Simulation summary

formula & symmetry & experimental value & method & remark & result \\
\hline
Cs$_3$Pa$_3$ZrTe$_8$ & R$\bar{3}$m & - & r2SCAN+rVV10 & - & E above hull 50 meV/atom; cohesion energy 4.41 eV per atom; total density of states (TDOS) at E$_F$ 0.52 per eV per atom; unrenormalised electronic heat capacity coefficient 18.3 mJ/(mol K²); ρ 6.06 g/cm^3; energy of formation including the spin-orbit interaction -1.138 eV per atom \\
SrPtGe & I4$_1$md & - & r2SCAN & - & E above hull 47 meV/atom; cohesion energy 4.73 eV per atom; total density of states (TDOS) at E$_F$ 0.37 per eV per atom; unrenormalised electronic heat capacity coefficient 2.64 mJ/(mol K²); ρ 8.28 g/cm^3; energy of formation including the spin-orbit interaction -0.927 eV per atom \\
Sc11Rh4Ga9 & Cmmm & - & r2SCAN & - & E above hull 23 meV/atom; cohesion energy 4.62 eV per atom; total density of states (TDOS) at E$_F$ 0.50 per eV per atom; unrenormalised electronic heat capacity coefficient 28.1 mJ/(mol K²); ρ 5.83 g/cm^3 \\
PrPd₂Si & Pnma & - & r2SCAN & - & E above hull 3 meV/atom; total density of states (TDOS) at E$_F$ 0.41 per eV per atom; unrenormalised electronic heat capacity coefficient 3.88 mJ/(mol K²); ρ 8.44 g/cm^3 \\
NdOs4Sb12 & Im-3 & Sommerfeld coefficient = 520 mJ/(mol K²) (skutterudite, fit with electronic, Debye and Einstein terms, specific heat fit) & r2SCAN & 4f levels left out & E above hull 0.0 meV/atom; total density of states (TDOS) at E$_F$ 0.59 per eV per atom; unrenormalised electronic heat capacity coefficient 23.5 mJ/(mol K²); ρ 9.58 g/cm^3; energy of formation including the spin-orbit interaction -0.221 eV per atom \\
SrMgIr$_2$Si & P4/nmm & - & r2SCAN & - & E above hull 0.0 meV/atom; cohesion energy 5.20 eV per atom; total density of states (TDOS) at E$_F$ 0.22 per eV per atom; unrenormalised electronic heat capacity coefficient 2.60 mJ/(mol K²); ρ 9.27 g/cm^3; energy of formation including the spin-orbit interaction -0.681 eV per atom \\
CrPd$_9$Cu$_2$ & P4/mmm & - & r2SCAN & - & E above hull 9 meV/atom; cohesion energy 4.11 eV per atom; total density of states (TDOS) at E$_F$ 1.23 per eV per atom; unrenormalised electronic heat capacity coefficient 34.8 mJ/(mol K²); ρ 10.97 g/cm^3 \\
Ca$_3$PdGe$_3$ & Cmcm & - & r2SCAN & - & E above hull 40 meV/atom; cohesion energy 3.89 eV per atom; total density of states (TDOS) at E$_F$ 0.34 per eV per atom; unrenormalised electronic heat capacity coefficient 5.60 mJ/(mol K²); ρ 4.70 g/cm^3 \\
Pd$_4$CuSb & C2/m & - & r2SCAN & - & E above hull 59 meV/atom; cohesion energy 4.07 eV per atom; total density of states (TDOS) at E$_F$ 0.38 per eV per atom; unrenormalised electronic heat capacity coefficient 5.34 mJ/(mol K²); ρ 11.07 g/cm^3; energy of formation including the spin-orbit interaction -0.261 eV per atom \\
Tm$_2$FeC$_4$ & Ibam & - & r2SCAN & - & E above hull 0.0 meV/atom; total density of states (TDOS) at E$_F$ 0.02 per eV per atom; unrenormalised electronic heat capacity coefficient 0.35 mJ/(mol K²); ρ 8.55 g/cm^3; non-4f contribution to the total magnetic moment 0.00 μB per formula unit \\
BaIn2 & P63/mmc & - & r2SCAN & - & E above hull 19 meV/atom; cohesion energy 2.91 eV per atom; total density of states (TDOS) at E$_F$ 0.04 per eV per atom; unrenormalised electronic heat capacity coefficient 0.27 mJ/(mol K²); ρ 6.12 g/cm^3 \\
TiVPt2 & P4/mmm & - & r2SCAN & - & E above hull 0.0 meV/atom; cohesion energy 6.03 eV per atom; total density of states (TDOS) at E$_F$ 0.51 per eV per atom; unrenormalised electronic heat capacity coefficient 4.80 mJ/(mol K²); ρ 13.66 g/cm^3; energy of formation including the spin-orbit interaction -0.842 eV per atom \\
Mg$_4$Ag & R$\bar{3}$m & - & r2SCAN & - & E above hull 96 meV/atom; cohesion energy 1.96 eV per atom; total density of states (TDOS) at E$_F$ 0.39 per eV per atom; unrenormalised electronic heat capacity coefficient 4.55 mJ/(mol K²); ρ 3.24 g/cm^3 \\
ScHfCuGa & F-43m & - & r2SCAN & - & E above hull 90 meV/atom; cohesion energy 4.65 eV per atom; total density of states (TDOS) at E$_F$ 0.51 per eV per atom; unrenormalised electronic heat capacity coefficient 4.76 mJ/(mol K²); ρ 8.42 g/cm^3; energy of formation including the spin-orbit interaction -0.363 eV per atom \\
TaRh$_3$Ga$_2$ & P4/mmm & - & r2SCAN & - & E above hull 20 meV/atom; cohesion energy 5.69 eV per atom; total density of states (TDOS) at E$_F$ 0.31 per eV per atom; unrenormalised electronic heat capacity coefficient 4.32 mJ/(mol K²); ρ 12.28 g/cm^3; energy of formation including the spin-orbit interaction -0.698 eV per atom \\
AgGaAl & P3m1 & - & r2SCAN & - & E above hull 35 meV/atom; cohesion energy 3.09 eV per atom; total density of states (TDOS) at E$_F$ 0.25 per eV per atom; unrenormalised electronic heat capacity coefficient 1.74 mJ/(mol K²); ρ 6.79 g/cm^3 \\
Zr$_2$Ni$_6$Ge & P$\bar{3}$m1 & - & r2SCAN & - & E above hull 76 meV/atom; cohesion energy 5.23 eV per atom; total density of states (TDOS) at E$_F$ 0.67 per eV per atom; unrenormalised electronic heat capacity coefficient 14.13 mJ/(mol K²); ρ 8.45 g/cm^3 \\
ZrVFe & Amm2 & - & r2SCAN & - & E above hull 11 meV/atom; cohesion energy 5.10 eV per atom; total density of states (TDOS) at E$_F$ 0.76 per eV per atom; unrenormalised electronic heat capacity coefficient 5.40 mJ/(mol K²); ρ 6.97 g/cm^3 \\
Sc$_2$Ag$_2$Ga$_3$ & Cmcm & - & r2SCAN & - & E above hull 86 meV/atom; cohesion energy 3.58 eV per atom; total density of states (TDOS) at E$_F$ 0.57 per eV per atom; unrenormalised electronic heat capacity coefficient 9.45 mJ/(mol K²); ρ 6.55 g/cm^3 \\
V3Ir4Zn & P4/mmm & - & r2SCAN & - & E above hull 25 meV/atom; cohesion energy 6.02 eV per atom; total density of states (TDOS) at E$_F$ 0.62 per eV per atom; unrenormalised electronic heat capacity coefficient 11.60 mJ/(mol K²); ρ 14.9 g/cm^3; energy of formation including the spin-orbit interaction -0.512 eV per atom \\
Ni3Cu7 & C2/m & - & r2SCAN & - & E above hull 38 meV/atom; cohesion energy 4.08 eV per atom; total density of states (TDOS) at E$_F$ 0.51 per eV per atom; unrenormalised electronic heat capacity coefficient 12.1 mJ/(mol K²); ρ 9.31 g/cm^3 \\
Y$_3$Rh$_2$ & P$\bar{3}$m1 & - & r2SCAN & - & E above hull 39 meV/atom; cohesion energy 5.37 eV per atom; total density of states (TDOS) at E$_F$ 0.55 per eV per atom; unrenormalised electronic heat capacity coefficient 6.50 mJ/(mol K²); ρ 6.64 g/cm^3 \\
Sr$_2$Ga$_3$ & Fdd2 & - & r2SCAN & - & E above hull 98 meV/atom; cohesion energy 2.89 eV per atom; total density of states (TDOS) at E$_F$ 0.54 per eV per atom; unrenormalised electronic heat capacity coefficient 6.35 mJ/(mol K²); ρ 4.87 g/cm^3 \\
MnPd$_3$Cu$_2$ & P$\bar{3}$m1 & - & r2SCAN & - & E above hull 1 meV/atom; cohesion energy 4.18 eV per atom; total density of states (TDOS) at E$_F$ 0.24 per eV per atom; unrenormalised electronic heat capacity coefficient 3.36 mJ/(mol K²); ρ 10.08 g/cm^3 \\